DFT results

Zn2Sn2As3N (C2), interstitial Cl / r2SCAN meta-GGA (remark: with the framework broken) / binding energy of one added Cl atom: -0.73 eV